Simulation summary

r²SCAN run on Co3 Si1 (P6₃/mmc, #194) finished: unit cell volume (Z = 2) = 81.02 Å³